pyrochlore Y₂Ge₂O₇ (space group No. 227) | r2SCAN with independent particles and HSE06's gap, at 589 nm | birefringence at 589 nm, if that lies below the direct gap 0.000 | refractive index at 589 nm, if that lies below the direct gap 1.98